First-principles data

Hf2SnGeO8 (Cmmm) / r2SCAN / unit-cell volume 277.8 Å³ / number of formula units Z 2
Hf2Pt2GeSn (R3m, No. 160) / PBEsol / unit cell volume (hexagonal axes) 360.0 Å³ / number of formula units Z 3